Calculated properties

Within r²SCAN+rVV10 with HSE06 band edges, a ZrSi2(010) contact to CaNb2O6(010) (remark: this method failed a lab check: a barrier's change between two metals on one substrate) is found to have a Schottky barrier to the conduction band of 0.512 eV and a Schottky barrier to the valence band of 4.77 eV.
BCoMn [Pnma] was studied in DFT-r2SCAN, where its d ln μ/d ln V of the magnetic moment μ equals 0.80 and its hydrostatic bulk modulus equals 205 GPa.